Simulation summary

CoIrIn2 (Fm-3m); GGA-PBEsol; density 12.63 g/cm³; states at Fermi level 0.32 per eV per atom
Ba2LaO6U (Fm-3m, No. 225); r²SCAN+U; density 6.83 g/cm³; energy above competing phases 67 meV/atom
Bi3Cs2Pd3 (P-6m2, No. 187), no spin; r²SCAN+rVV10; density 7.48 g/cm³; cohesive energy 3.18 eV/atom; states at Fermi level 0.492 per eV per atom
Be2MnF6 (C2/c); r²SCAN+U+rVV10; density 2.97 g/cm³; energy above competing phases 25 meV/atom
BaSb3Te4 (Pm-3m, No. 221); GGA-PBEsol; density 6.32 g/cm³; states at Fermi level 0.68 per eV per atom
Cd(OH)2 (Imm2); r²SCAN+D4; density 4.84 g/cm³; energy above competing phases 77 meV/atom; vs experimental value: Cd(OH)2 (phase not stated): density 4.79 g/cm³ (288 K, listed as trigonal or amorphous)
CsMnN (P4/nmm, No. 129); r²SCAN; density 4.30 g/cm³; energy above competing phases 77 meV/atom; cohesive energy 3.21 eV/atom; states at Fermi level 0.69 per eV per atom
La5Ru2Sn (I4/mcm, No. 140); GGA-PBE; density 7.27 g/cm³; energy above competing phases -30 meV/atom; cohesive energy 5.16 eV/atom; states at Fermi level 1.11 per eV per atom
RbMnF4 (R-3); GGA-PBE; density 3.36 g/cm³; cohesive energy 4.17 eV/atom
Li2MgS4Si (I-4, No. 82); r²SCAN; density 1.99 g/cm³; energy above competing phases 0 meV/atom; cohesive energy 4.01 eV/atom
LiNSr (P42/mmc, No. 131); r²SCAN; density 3.30 g/cm³; energy above competing phases -16 meV/atom
KPd3Bi4 (R-3m); r²SCAN; density 9.18 g/cm³; cohesive energy 3.09 eV/atom; states at Fermi level 0.419 per eV per atom
Cl4Rb2Sn (C2/m, No. 12); r²SCAN+rVV10; density 3.34 g/cm³; energy above competing phases 43 meV/atom; cohesive energy 3.31 eV/atom
B2Li3 (I41/amd, No. 141); r²SCAN; density 1.09 g/cm³; cohesive energy 3.38 eV/atom; states at Fermi level 0.326 per eV per atom
B2EuNaPt6 (P6/mmm, No. 191); r²SCAN; density 14.73 g/cm³; energy above competing phases 10 meV/atom; cohesive energy 5.63 eV/atom; states at Fermi level 0.56 per eV per atom
BNaO6Si2 (P1, No. 1); r²SCAN; density 2.64 g/cm³; energy above competing phases 20 meV/atom; cohesive energy 6.16 eV/atom